Simulation summary

[MACE-MPA-0 (machine-learned potential)] RhFeZr2 [Cmmm, orthorhombic]: softest optical mode frequency at q = 0 (negative if unstable) = 81.89 cm-1
[HISS+SOC] MgHfBi [P4/nmm], (100) surface, 10.8 Å film (remark: doubtful: it includes the strain energy of another functional's geometry): surface energy γ = 1.13 J/m^2
[HSE06 with spin–orbit coupling] ordered Na0.5Li2.5Sn2 [R3m, rhombohedral]: intrinsic electrical conductivity in the a direction divided by the relaxation time at 300 K = 180 ×10¹⁸ per Ω m s, intrinsic electrical conductivity in the a direction divided by the relaxation time at 600 K = 180 ×10¹⁸ per Ω m s, intrinsic electrical conductivity in the a direction divided by the relaxation time at 900 K = 190 ×10¹⁸ per Ω m s, intrinsic σ/τ along c at 300 K = 140 ×10¹⁸ per Ω m s, intrinsic σ/τ along c at 600 K = 130 ×10¹⁸ per Ω m s, intrinsic σ/τ along c at 900 K = 130 ×10¹⁸ per Ω m s
[r²SCAN+rVV10] C18H12O6Si [P-1]: effective electron mass at 14° to the [1−1−1] direction = 20 m_e, effective electron mass at 12° to the [01−1] direction = 26 m_e
[r2SCAN] Pt8Y2P [Amm2, orthorhombic]: calculated band gap = 0.00 eV
[r2SCAN] Pd2ZrSi2 [Cmc2_1, orthorhombic]: elastic constant C11 = 235 GPa, elastic constant C12 = 134 GPa, elastic constant C13 = 128 GPa, elastic constant C22 = 248 GPa, elastic constant C23 = 136 GPa, elastic constant C33 = 263 GPa
[the study of doping limits (r²SCAN+rVV10, against HSE06's band edges)] ScBiTe3 [P2/m, monoclinic]: p-type Fermi-level pinning energy above the valence-band maximum = 0.15 eV, n-type doping limit below the CBM = -0.18 eV
[r²SCAN with spin–orbit coupling] rock salt potassium iodide, electron carriers: thermopower S with 1e+18 carriers/cm³ at 600 K = -444 uV/K, thermopower S with 1e+19 carriers/cm³ at 600 K = -250 uV/K, thermopower S with 1e+20 carriers/cm³ at 600 K = -92 uV/K
[vdW-DF-cx] VRuIrGa [F-43m], (110) surface, 8.5 Å film: work function φ = 4.48 eV
[r²SCAN with spin–orbit coupling] Ni4Fe [I4/m, tetragonal]: μ₀M_spin = 1.26 T; vs experimental value: Ni4Fe (cubic, Fm-3m): saturation magnetisation 1 T (298 K)
[r2SCAN] Nb3PN [Cmcm, orthorhombic]: ρ = 7.79 g cm⁻³, ΔE vs. competing phases = 48 meV atom⁻¹, cohesive energy (E_coh) = 6.54 eV/atom, total DOS at the Fermi energy = 0.42 per eV per atom
[r2SCAN] SnTcHf [I4/mmm, tetragonal]: density of states at the Fermi level with spin-orbit coupling = 0.35 per eV per atom
[r²SCAN with HSE06 band edges] indium gallium zinc oxide (ZnInGaO4) [R3m, rhombohedral], Au_In, in the growth limit that most favours this defect: formation energy at the VBM for charge state +2 = -0.59 eV, formation energy at the VBM for charge state +1 = 0.70 eV, formation energy at the VBM for charge state 0 = 2.43 eV, formation energy at the VBM for charge state -1 = 5.25 eV, formation energy at the VBM for charge state -2 = 8.77 eV
[r²SCAN+rVV10] tetragonal YSi2(001) covered by Fe3Al(100): work of separation (WoS) = 4.59 J/m^2, shortest nearest-neighbour distance across the interface = 2.35 angstrom, ΔΦ (Fe3Al relative to YSi2) = -0.290 eV
[r2SCAN] Ti5MoN6 [P63/mmc]: incompressibility = 304 GPa
[r2SCAN] ZnNi5Sc4 (110) [P4/mmm, tetragonal], 8.8 Å thin film: surface energy γ = 1.34 J/m^2